DFT results

Sn2InAg (space group R3m, rhombohedral) by r²SCAN -> absorption of a small sphere in water (400 to 700 nm) 11 μm²/μm³, absorption of a small sphere in water (700 to 1350 nm) 2.6 μm²/μm³
Ir3MnO8 (space group R-3m, rhombohedral) by HSE06 -> calculated band gap 0.0 eV
UGeSe4 (space group P2/m, monoclinic) by r2SCAN+rVV10 -> exfoliation energy 17.1 meV/Å², exfoliation energy 79 meV/atom, layer ionisation energy 5.90 eV
Ni3MgSr2Ge4 (space group P-4m2, tetragonal) by r²SCAN -> colour CIELAB (L*) 76, colour CIELAB (a*) 3, colour CIELAB (b*) 17, colour CIELAB (C*) 17
BeCd3S2Se2 (space group R3m) by GGA-PBEsol -> hole mass (harmonic mean over directions) 0.274 m_e
In4Ag2Ba3 (space group C2/m, monoclinic) by r²SCAN -> states at the Fermi level per eV per atom of its element (Ba 5d) 0.60, states at the Fermi level per eV per atom of its element (Ag 4d) 0.047, states at the Fermi level per eV per atom of its element (In 5s) 0.035, states at the Fermi level per eV per atom of its element (In 5p) 0.91
Ag3Gd2CsSe5 (space group Cmcm, orthorhombic) by r2SCAN+rVV10 -> electron mass (along b) 0.26 m_e, electron mass (along a) 0.31 m_e, electron mass (along c) 0.35 m_e
monoclinic WCaSr2O6 by DD-r2SCANH with spin-orbit coupling -> excess of the least direct gap over the band gap by DD-r2SCANH 0.04 eV
Y4CSe3 (space group I4/mmm, tetragonal) by r²SCAN -> elastic constant (C11) 213 GPa, elastic constant (C12) 26.5 GPa, elastic constant (C13) 29.7 GPa, elastic constant (C33) 176 GPa, elastic constant (C44) 40.4 GPa, elastic constant (C66) 44.2 GPa
Cd4Cu2S5O (space group C2/m) by PBEsol+DMFT -> largest lasting moment of a d shell in the paramagnet 0.023 μB, largest instantaneous moment of a d shell 0.549 μB, mass enhancement of the quasiparticles 1.032
TiZr4ScSi4 (space group P4/m, tetragonal) by r²SCAN -> log moment slope with log volume 2.18, hydrostatic bulk modulus 131 GPa
AgGaS2 (silver gallium sulfide) (space group P3m1, trigonal) by r²SCAN -> formation energy -0.5 eV/atom; vs lab value: AgGaS2 (I-42d): formation enthalpy = -0.7846 eV/atom (298 K, EMF)
Sr3LaAgMn2O9 (space group P321) by r2SCAN+U -> density 5.98 g/cm³, energy above competing phases 29 meV/atom
Be2ZnS3 (space group Fdd2, orthorhombic), point defect F_{S}, crystallographic site 16b, atomic coordinates (0.02, 0.42, 0.62) by r2SCAN with HSE06 band edges -> zero phonon line (hole capture at charge -1) 2.53 eV, relaxation energy (hole capture at charge -1) 0.72 eV, mean phonon energy (hole capture at charge -1) 36 meV, lower bound on the Huang Rhys factor (hole capture at charge -1) 19.8, classical barrier to nonradiative capture (hole capture at charge -1) 1.14 eV, emission peak if radiative (hole capture at charge -1) 1.81 eV
CaAuF4 (space group I4/mcm) by r²SCAN -> mean spins with what they induce (Au) 1 μB
D019 Fe3Ga (space group P63/mmc) by AM05 -> net magnetic moment 1.6 μB/atom
SrSbS2F (space group P-1, triclinic), point defect Li_{Sr}, 2i Wyckoff site with reduced coordinates (0.23, 0.48, 0.11) by r2SCAN+rVV10 with HSE06 band edges (remark: further charges may be stable) -> unpaired electrons (charge 0) 1, unpaired electrons (charge -1) 0.00
YInSc2N4 (space group P4mm, tetragonal) by WC -> calculated band gap 0.3 eV
GaBa2SbS5 (space group Pnma, orthorhombic), at 300 kelvin by r2SCAN+rVV10 -> cubic forces at classical thermal displacements percent of harmonic 20, four phonon percent of heat carrying phonons scattering 5, tunnelling percent of conductivity 10
Ba2In7Si (space group P-4m2) by r²SCAN -> field gradient Vzz (Ba) 1.72 ×10²¹ V/m², field gradient's asymmetry (Ba) 0.46, quadrupole coupling size (Ba) 9.80 MHz, highest NQR line (Ba) 5.08 MHz, field gradient Vzz (Si) -3.89 ×10²¹ V/m², field gradient's asymmetry (Si) 0.00
Al4Ga3MgLa2 (space group P-4m2, tetragonal) by r²SCAN -> field gradient Vzz (La) 5.40 ×10²¹ V/m², field gradient's asymmetry (La) 0.79, quadrupole coupling size (La) 26.9 MHz, highest NQR line (La) 5.38 MHz, field gradient Vzz (Mg) -1.71 ×10²¹ V/m², field gradient's asymmetry (Mg) 0.00
Ga2In2P2AsSb (space group C2, monoclinic), 1:1 superlattice by GGA-PBEsol -> formation energy -0.2 eV/atom
Pd3Ba4Ge (space group Pmm2, orthorhombic) by r²SCAN -> reflectance (450 nm) 41 %, reflectance (550 nm) 43 %, reflectance (633 nm) 41 %, reflectance (650 nm) 41 %
K4Mg4As2BiSb (space group I4mm, tetragonal) by HSE06 -> formation energy -0.7 eV/atom